Simulation summary

Nb4CrMoB4 (P4/m) was studied in MACE-MPA-0 (machine-learned potential), where its energy of formation equals -0.65 eV per atom.

chalcopyrite AgAlSe2 was studied in HSEsol, of the electrons alone, at long wavelengths, where its birefringence equals 0.057 and its refractive index equals 2.446. When AgAlSe2 (I-42d) is measured, the refractive index is 2.47 (chalcopyrite).

Al-site Mg in Al2BiSb (I-42d) was studied in HSE, where its transition level above valence band (0/-1) equals 0.03 eV and its transition level below conduction band (0/-1) equals 1.24 eV.

the P63/mmc TiSe(10-10)/P-3m1 HfSe2(0001) interface was studied in r²SCAN+rVV10 (remark: this method failed a lab check: work of separation), where its work of separation equals 0.32 J/m².

Pd4CuGa (Cmmm) was studied in r²SCAN, where its mean Bader charge (Pd) equals -0.24 e, its mean Bader charge (Cu) equals 0.26 e and its mean Bader charge (Ga) equals 0.71 e.

Within LDA, ScGe3BiTe6 (R3m) (under an applied pressure of 4 GPa) is found to have a volume of 26.2 Å³ per atom.

The (10-10) surface of 2H-CuAlO2 (P63/mmc) (7.4 Å film) was studied in PET-OMAD-S (machine-learned potential), where its surface energy equals 1.03 J/m².

YNbPt2Sn2 (Pmn21) was studied in HSE06 with spin–orbit coupling, where its undoped Seebeck coefficient (600 K) equals -87 μV/K and its undoped Seebeck coefficient (900 K) equals -84 μV/K.

Within r²SCAN with HSE06 band edges, interstitial O in calcite-type InBO3 (R-3c) is found to have a transition level above valence band (-1/-2) of 2.90 eV and a transition level below conduction band (-1/-2) of 1.80 eV.

Within r²SCAN, CaPd(CO3)2 (R-3) (absolute temperature 600 K) is found to have a cubic forces at classical thermal displacements percent of harmonic of 20, a four phonon percent of heat carrying phonons scattering of 26 and a tunnelling percent of conductivity of 17.

FrCu3SeS (P3m1) was studied in r²SCAN+rVV10 shifted to the HSE06 gap, where its theoretical onset above band gap equals 0.02 eV, its onset of direct absorption at 10 per μm equals 2.80 eV, its direct absorption at 589 nm equals 0.00 per μm and its efficiency of an ideal solar cell 0.5 μm thick by direct absorption equals 9.5 %.

amorphous In2O3-SiO2-ZnO (32.3 mol% SiO2 and 13.8 mol% ZnO, balance In2O3) was studied in r²SCAN+rVV10 (remark: a learned potential made the glass), where its density equals 5.91 g/cm³.

The (110) surface of FeCo3Al2 (P4/mmm) was studied in RPBE, where its adsorption energy of H by RPBE equals -0.49 eV.

Within G0W0@r²SCAN, plus r²SCAN's shift by spin-orbit coupling, antifluorite Mg2Ge (using the r²SCAN-relaxed structure) is found to have a theoretical least direct gap of 1.86 eV. Measurements on it find a smallest direct gap of 1.64 eV.

the P63mc CdS(10-10)/I4/mmm SnF4(001) interface was studied in r²SCAN+rVV10, where its work of separation equals 0.24 J/m², its shortest distance across equals 2.99 Å and its interface dipole equals -0.74 eV.

spinel Tm2CdS4 (absolute temperature 300 K) was studied in r²SCAN, where its median free path (heat carriers) equals 170 nm, its median speed (heat carriers) equals 2.1 km/s and its median lifetime (heat carriers) equals 74 ps.

Y2MnIr4P3 (P-4m2) was studied in r²SCAN, where its states at the Fermi level equals 0.37 per eV per atom.

Within r²SCAN, SrIrGa6 (P4/mmm) is found to have a wavelength (dip in reflectance) of 480 nm and a reflectance (dip in reflectance) of 48 %.

CaMn2O5 (Pmmn) ([001] axis strained uniaxially by +1%) was studied in GGA-PBEsol, where its net moment equals 0.00 μB per atom.

Within HSE, CuV6O15 (P1) is found to have a theoretical band gap of 0.88 eV.

HoVO4 (I41/amd) was studied in r²SCAN shifted to the HSE06 gap, where its refractive index at long wavelengths equals 2.04, its electronic permittivity equals 4.14, its refractive index at 589 nm equals 2.09, its birefringence at long wavelengths equals 0.171, its birefringence at 589 nm equals 0.186 and its Abbe number equals 29.

Within r²SCAN, a (1 0 1)-oriented TlEuMo2O8 surface (P4/nnc) (terminated by a half-occupied layer of Tl over O) is found to have a surface energy of 0.38 J/m².

Within r²SCAN, CrNi15Ge4 (P4/mmm) is found to have a magnetisation of 0.087 T and a spin polarisation at Fermi level of 41 %.

Within r²SCAN+U, Mg2NiWO6 (P21/c) is found to have an elastic constant (C11) of 262 GPa, an elastic constant (C12) of 122 GPa, an elastic constant (C13) of 97.3 GPa, an elastic constant (C22) of 350 GPa, an elastic constant (C23) of 119 GPa and an elastic constant (C33) of 244 GPa.

Ca3Te2Se (P63/mmc) was studied in r²SCAN+rVV10, where its energy of formation equals -2.01 eV per atom.

Within HSE, a neutral Zn vacancy in BeZnS2 (I-42d) (32-atom cell) is found to have a theoretical widest gap near the Fermi level of 2.680 eV, a theoretical gap between filled and empty levels of 0.537 eV, a net spin moment of the cell of 2 μB and a largest spin moment on one atom of 0.307 μB.

Within r²SCAN, LiScP (P-62m) is found to have a net moment of 0.27 μB per atom.

Within r²SCAN, ordered SrMg0.5Zn1.5Cu2 (P-4m2) is found to have a field gradient Vzz (Sr) of 1.17 ×10²¹ V/m², a field gradient's asymmetry (Sr) of 0.03, a quadrupole coupling size (Sr) of 8.64 MHz, a highest NQR line (Sr) of 1.44 MHz, a field gradient Vzz (Mg) of 0.31 ×10²¹ V/m² and a field gradient's asymmetry (Mg) of 0.00.

GdZnSbO (P4/nmm) was studied in r²SCAN, where its mean Bader basin volume (Gd) equals 16.5 Å³, its mean Bader basin volume (Zn) equals 15.3 Å³, its mean Bader basin volume (Sb) equals 34.3 Å³ and its mean Bader basin volume (O) equals 13.3 Å³.

Ba3Cu6Ga5 (Immm) was studied in r²SCAN, where its interband ε2 (0.5 eV) equals 90, its interband ε2 (0.75 eV) equals 55, its interband ε2 (1 eV) equals 40, its interband ε2 (1.25 eV) equals 28, its interband ε2 (1.5 eV) equals 20 and its interband ε2 (2 eV) equals 13.

La2Pd4CuZn3 (P-4m2) was studied in r²SCAN, where its mean Bader basin volume (La) equals 22.0 Å³, its mean Bader basin volume (Pd) equals 21.5 Å³, its mean Bader basin volume (Cu) equals 15.3 Å³ and its mean Bader basin volume (Zn) equals 14.9 Å³.

Within r²SCAN, L21 DyCu2In is found to have a states at the Fermi level of 0.32 per eV per atom.